Calculated properties

- DyBaO6I (space group P312, no. 149): SevenNet-0 (machine-learned potential) (remark: without LO-TO splitting) top zone-centre optical mode 625 1/cm
- AuCuCe2O2S2 (space group P21/m, no. 11): SevenNet-l3i5 (machine-learned potential) (remark: without LO-TO splitting) top zone-centre optical mode 424 1/cm